Calculated properties

Within DFT-r2SCAN, MgRh5 [P-62m] is found to have a formation energy of -0.10 eV per atom.
Within optPBE-vdW, Rh2PdZn3 [P4/mmm] is found to have a formation energy of -0.45 eV per atom.
Pt2CuAl [P4/mmm] was studied in r2SCAN+SOC, where its formation energy equals -0.72 eV per atom.
Within DFT-r2SCAN, TaNi2Si2 [I4/mmm] is found to have a formation energy of -0.52 eV per atom.
Within r2SCAN+rVV10, Rb2K3AgBr6 [C2/m] is found to have a formation energy of -1.68 eV per atom.
Hf3Zr3MnTe2 [P-62m] was studied in DFT-r2SCAN, where its formation energy equals -0.42 eV per atom.
Within DFT-PBEsol, CsRbHfF4Br2 [P2/m] (superlattice period 2 + 2) is found to have a formation energy of -2.87 eV per atom.
Li3Cu4NiO8 [C2/m] was studied in r2SCAN+U, where its formation energy equals -1.22 eV per atom.